Q: What does r²SCAN give for BaYAgS₃ in Cmcm, #63?
A: The me* (DOS) is 0.78 m0, the electron effective density of states (Nc) at 300 K is 1.7e+19 cm^-3, the splitting between the lowest and second-lowest conduction bands is 0.36 eV, the effective hole mass is 0.91 m0, the mh* (DOS) is 0.96 m0 and the valence band effective density of states Nv at 300 K is 2.4e+19 cm^-3.

Task: estimate the r2SCAN+rVV10 result for NaAuPaTe₃ in P2₁/m, #11.
Answer: me* (DOS) 0.96 m0, electron effective density of states (Nc) at 300 K 2.4e+19 cm^-3, energy of the next same-spin conduction band above the lowest conduction band 0.01 eV, effective hole mass 27 m0, mh* (DOS) 14 m0 and valence band effective density of states Nv at 300 K 1.3e+21 cm^-3

Q: What does r2SCAN+rVV10 give for C8H10CuNS in R3?
A: The me* (DOS) is 2.2 m0, the electron effective density of states (Nc) at 300 K is 8.2e+19 cm^-3, the splitting between the lowest and second-lowest conduction bands is 0.22 eV, the effective hole mass is 9.5 m0, the mh* (DOS) is 11 m0 and the valence band effective density of states Nv at 300 K is 8.8e+20 cm^-3.

Task: estimate the r2SCAN+U result for NiCr(PO₄)₂ in P2₁/m, #11.
Answer: me* (DOS) 7.0 m0, electron effective density of states (Nc) at 300 K 4.6e+20 cm^-3, energy of the next same-spin conduction band above the lowest conduction band 0.00 eV, effective hole mass 6.0 m0, mh* (DOS) 5.0 m0 and valence band effective density of states Nv at 300 K 2.8e+20 cm^-3

Task: estimate the r²SCAN result for Na2SrNpF8 in I-4m2.
Answer: me* (DOS) 31 m0, electron effective density of states (Nc) at 300 K 4.4e+21 cm^-3, energy of the next same-spin conduction band above the lowest conduction band 0.00 eV, energy of the opposite-spin conduction band minimum above the CBM 0.98 eV, mh* (DOS) 38 m0 and valence band effective density of states Nv at 300 K 5.9e+21 cm^-3

Q: What does r2SCAN+U give for Na₂Co₅Mo₄O₁₆Cl₄ in P1̄, #2?
A: The me* (DOS) is 4.3 m0, the electron effective density of states (Nc) at 300 K is 2.2e+20 cm^-3, the energy of the next same-spin conduction band above the lowest conduction band is 0.01 eV, the energy of the opposite-spin conduction band minimum above the CBM is 0.10 eV, the effective hole mass is 3.8 m0 and the mh* (DOS) is 2.1 m0.

Task: estimate the r²SCAN result for KSb₄F₁₃ in I4̄, #82.
Answer: me* (DOS) 3.1 m0, electron effective density of states (Nc) at 300 K 1.4e+20 cm^-3, splitting between the lowest and second-lowest conduction bands 0.36 eV, effective hole mass 6.8 m0, mh* (DOS) 7.5 m0 and valence band effective density of states Nv at 300 K 5.2e+20 cm^-3

Q: What does r²SCAN give for Sr₂AmSbO₆ in P2₁/c, #14?
A: The me* (DOS) is 8.2 m0, the electron effective density of states (Nc) at 300 K is 5.8e+20 cm^-3, the energy of the next same-spin conduction band above the lowest conduction band is 0.00 eV, the energy of the opposite-spin conduction band minimum above the CBM is 1.40 eV, the effective hole mass is 4.4 m0 and the mh* (DOS) is 2.6 m0.

Task: estimate the r²SCAN result for Li3SbO4 in P2/c.
Answer: me* (DOS) 0.59 m0, electron effective density of states (Nc) at 300 K 1.1e+19 cm^-3, splitting between the lowest and second-lowest conduction bands 2.10 eV, effective hole mass 2.8 m0, mh* (DOS) 8.2 m0 and valence band effective density of states Nv at 300 K 5.9e+20 cm^-3

Q: What does r2SCAN+U+rVV10 give for KHgCrCl₆ in P3̄1c, #163?
A: The me* (DOS) is 18 m0, the electron effective density of states (Nc) at 300 K is 1.9e+21 cm^-3, the energy of the next same-spin conduction band above the lowest conduction band is 0.00 eV, the effective hole mass is 23 m0, the mh* (DOS) is 15 m0 and the valence band effective density of states Nv at 300 K is 1.5e+21 cm^-3.

Q: What does r2SCAN+rVV10 give for FrSbO₃ in R3̄, #148?
A: The me* (DOS) is 0.36 m0, the electron effective density of states (Nc) at 300 K is 5.4e+18 cm^-3, the splitting between the lowest and second-lowest conduction bands is 2.04 eV, the effective hole mass is 6.2 m0, the mh* (DOS) is 19 m0 and the valence band effective density of states Nv at 300 K is 2.1e+21 cm^-3.

Q: What does r²SCAN give for KBePaS₄ in P2₁/m, #11?
A: The me* (DOS) is 15 m0, the electron effective density of states (Nc) at 300 K is 1.5e+21 cm^-3, the splitting between the lowest and second-lowest conduction bands is 0.00 eV, the effective hole mass is 0.55 m0, the mh* (DOS) is 1.1 m0 and the valence band effective density of states Nv at 300 K is 2.9e+19 cm^-3.

Q: What does r2SCAN+rVV10 give for CsLi₂Sb in Pmmn, #59?
A: The me* (DOS) is 0.30 m0, the electron effective density of states (Nc) at 300 K is 4.2e+18 cm^-3, the splitting between the lowest and second-lowest conduction bands is 0.36 eV, the effective hole mass is 0.48 m0, the mh* (DOS) is 1.2 m0 and the valence band effective density of states Nv at 300 K is 3.2e+19 cm^-3.

Task: estimate the r²SCAN result for LiY2NbO6 in P21/c.
Answer: me* (DOS) 1.4 m0, electron effective density of states (Nc) at 300 K 4.1e+19 cm^-3, splitting between the lowest and second-lowest conduction bands 0.15 eV, effective hole mass 4.2 m0, mh* (DOS) 10 m0 and valence band effective density of states Nv at 300 K 8.4e+20 cm^-3

Task: estimate the r²SCAN result for Tl₂TiBr₂F₄ in I4/mmm, #139.
Answer: me* (DOS) 15 m0, electron effective density of states (Nc) at 300 K 1.4e+21 cm^-3, splitting between the lowest and second-lowest conduction bands 0.00 eV, effective hole mass 0.73 m0, mh* (DOS) 1.9 m0 and valence band effective density of states Nv at 300 K 6.5e+19 cm^-3

Q: What does r2SCAN+rVV10 give for FrGdSe2 in R-3m?
A: The me* (DOS) is 0.96 m0, the electron effective density of states (Nc) at 300 K is 2.3e+19 cm^-3, the energy of the next same-spin conduction band above the lowest conduction band is 0.28 eV, the effective hole mass is 0.93 m0, the mh* (DOS) is 1.8 m0 and the valence band effective density of states Nv at 300 K is 6e+19 cm^-3.

Task: estimate the r2SCAN+rVV10 result for RbAuBr₂Cl in C2/m, #12.
Answer: me* (DOS) 0.90 m0, electron effective density of states (Nc) at 300 K 2.1e+19 cm^-3, splitting between the lowest and second-lowest conduction bands 3.21 eV, effective hole mass 0.27 m0, mh* (DOS) 0.69 m0 and valence band effective density of states Nv at 300 K 1.4e+19 cm^-3

Task: estimate the r2SCAN+U result for CoMnWO₆ in P3̄1c, #163.
Answer: me* (DOS) 2.5 m0, electron effective density of states (Nc) at 300 K 1e+20 cm^-3, energy of the next same-spin conduction band above the lowest conduction band 0.03 eV, energy of the opposite-spin conduction band minimum above the CBM 0.45 eV, effective hole mass 2.7 m0 and mh* (DOS) 3.2 m0

Task: estimate the r²SCAN result for Lu₃Mg₂CrS₈ in R3̄m, #166.
Answer: me* (DOS) 2.6 m0, electron effective density of states (Nc) at 300 K 1e+20 cm^-3, energy of the next same-spin conduction band above the lowest conduction band 0.27 eV, effective hole mass 1.5 m0, mh* (DOS) 3.3 m0 and valence band effective density of states Nv at 300 K 1.5e+20 cm^-3

Task: estimate the r2SCAN+rVV10 result for SrNdAuTe3 in Cmcm.
Answer: me* (DOS) 1.1 m0, electron effective density of states (Nc) at 300 K 2.9e+19 cm^-3, splitting between the lowest and second-lowest conduction bands 0.00 eV, effective hole mass 0.46 m0, mh* (DOS) 0.60 m0 and valence band effective density of states Nv at 300 K 1.2e+19 cm^-3

Task: estimate the r2SCAN+rVV10 result for RbMg₂Cd₂Sb₃ in P4̄m2, #115.
Answer: me* (DOS) 0.65 m0, electron effective density of states (Nc) at 300 K 1.3e+19 cm^-3, splitting between the lowest and second-lowest conduction bands 0.44 eV, effective hole mass 0.63 m0, mh* (DOS) 1.5 m0 and valence band effective density of states Nv at 300 K 4.5e+19 cm^-3

Task: estimate the r²SCAN result for RhPTe in Pbca, #61.
Answer: me* (DOS) 1.6 m0, electron effective density of states (Nc) at 300 K 5.2e+19 cm^-3, splitting between the lowest and second-lowest conduction bands 0.08 eV, effective hole mass 0.48 m0, mh* (DOS) 1.2 m0 and valence band effective density of states Nv at 300 K 3.3e+19 cm^-3

Task: estimate the r2SCAN+rVV10 result for KNaNpSe₃ in P2₁/m, #11.
Answer: me* (DOS) 9.8 m0, electron effective density of states (Nc) at 300 K 7.7e+20 cm^-3, energy of the next same-spin conduction band above the lowest conduction band 0.07 eV, effective hole mass 2.1 m0, mh* (DOS) 2.8 m0 and valence band effective density of states Nv at 300 K 1.2e+20 cm^-3

Task: estimate the r2SCAN+rVV10 result for RbMg₂Cl₅ in Cmcm, #63.
Answer: me* (DOS) 0.43 m0, electron effective density of states (Nc) at 300 K 7e+18 cm^-3, splitting between the lowest and second-lowest conduction bands 0.66 eV, effective hole mass 1.7 m0, mh* (DOS) 5.4 m0 and valence band effective density of states Nv at 300 K 3.1e+20 cm^-3